Simulation summary

PET-OMAD-S (machine-learned potential) run on Ba2Sr3Pd (Immm) finished: cell volume = 568.2 Å³, number of atoms in the cell = 12